PbBrI (space group R-3m), (0001) biaxial strain, ε = -1%; r2SCAN+D3(BJ); lowest zone-centre optic mode frequency (negative when imaginary): 15.58 cm^-1
Rb2Bi2(SeO3)3F2 (space group Cm), hydrogen interstitial defect, in the growth environment that most promotes this defect; r2SCAN with HSE06 band edges; defect formation energy E^f for a mid-gap Fermi level: 1.03 eV